DFT results

Lu2GeTe4 (space group Fd-3m) was studied in PBEsol, harmonic, where its lowest non-acoustic phonon frequency at Γ using the PBEsol functional (negative values denote imaginary modes) equals 35 1/cm, its PBEsol wavenumber of the highest mode at q = 0 with no LO-TO correction equals 164 1/cm, its PBEsol frequency of the softest cell-doubling mode (negative values denote imaginary modes) equals 14 1/cm, its PBEsol minimum phonon frequency ω_min (negative if imaginary, otherwise set to 0) equals 0 1/cm, its maximum phonon frequency (PBEsol) equals 174 1/cm and its average phonon frequency (PBEsol) equals 98 1/cm.
HfMnH7 (hafnium manganese hydride) (space group R3m, No. 160) was studied in PBEsol, harmonic, where its lowest non-acoustic phonon frequency at Γ using the PBEsol functional (negative values denote imaginary modes) equals -296 1/cm, its PBEsol wavenumber of the highest mode at q = 0 with no LO-TO correction equals 1985 1/cm, its PBEsol frequency of the softest cell-doubling mode (negative values denote imaginary modes) equals -367 1/cm, its PBEsol minimum phonon frequency ω_min (negative if imaginary, otherwise set to 0) equals -367 1/cm and its maximum phonon frequency (PBEsol) equals 1987 1/cm.
Li3YSb2 (lithium yttrium antimonide) (space group P-3m1, No. 164) (element: Sb) was studied in PBEsol, harmonic, where its lowest non-acoustic phonon frequency at Γ using the PBEsol functional (negative values denote imaginary modes) equals 95 1/cm, its PBEsol wavenumber of the highest mode at q = 0 with no LO-TO correction equals 403 1/cm, its PBEsol frequency of the softest cell-doubling mode (negative values denote imaginary modes) equals 49 1/cm, its PBEsol minimum phonon frequency ω_min (negative if imaginary, otherwise set to 0) equals 0 1/cm, its maximum phonon frequency (PBEsol) equals 415 1/cm and its average phonon frequency (PBEsol) equals 211 1/cm.
Within PBEsol, harmonic, Zr2TcH6 (zirconium technetium hydride) (space group I4/mmm, No. 139) is found to have a lowest non-acoustic phonon frequency at Γ using the PBEsol functional (negative values denote imaginary modes) of 132 1/cm, a PBEsol wavenumber of the highest mode at q = 0 with no LO-TO correction of 1364 1/cm, a PBEsol frequency of the softest cell-doubling mode (negative values denote imaginary modes) of 72 1/cm, a PBEsol minimum phonon frequency ω_min (negative if imaginary, otherwise set to 0) of 0 1/cm, a maximum phonon frequency (PBEsol) of 1379 1/cm and an average phonon frequency (PBEsol) of 851 1/cm.